Q: What does r2SCAN with HSE06 band edges give for nitrogen substituting for oxygen (N_{O}) in strontium peroxide (SrO2) (space group C2/c, no. 15) (in equilibrium with the phases into which the crystal would decompose)?
A: The formation energy with the Fermi level at midgap is 2.67 eV.

Task: estimate the r2SCAN with HSE06 band edges result for a copper-on-sodium antisite defect (Cu_{Na}) in ZrCuNaS3 (space group Cmcm, no. 63) (in the growth that favours it most).
Answer: formation energy with the Fermi level at midgap 0.17 eV

Task: estimate the r2SCAN with HSE06 band edges result for fluorine substituting for oxygen (F_{O}) in aluminium tantalate (AlTaO4) (space group I41md, no. 109) (site 8b at 0 0.2 0.25, in the growth that favours it most) (remark: further charges may be stable).
Answer: formation energy with the Fermi level at midgap -0.89 eV

Task: estimate the r2SCAN+rVV10 with HSE06 band edges result for a selenium-on-sulfur antisite defect (Se_{S}) in CdMg2SeS2 (space group Cmc21, no. 36) (in the growth that favours it most).
Answer: formation energy with the Fermi level at midgap -0.10 eV